DFT results

In the lab, AlCu (body-centred orthorhombic) shows a linear thermal expansion coefficient of 11.9 10⁻⁶/K. In the lab, AlCu (C2/m) shows a linear thermal expansion coefficient of 11.9 10⁻⁶/K and a heat capacity of 48.2 J/(mol K) (298 K). According to GGA-PBEsol, AlCu intermetallic (space group R-3m, No. 166) has a lowest optical phonon frequency at Γ (imaginary shown as negative) of 171.7 1/cm, an average linear thermal expansion coefficient at 300 K of 17.04 10⁻⁶/K, an in-plane (⊥ c) coefficient of linear thermal expansion at 300 K of 20.82 10⁻⁶/K, a linear expansion coefficient α∥c at 300 K of 9.475 10⁻⁶/K, a Grüneisen γ(300 K) of 2.103 and a Cp (300 K) of 47.70 J/(mol K).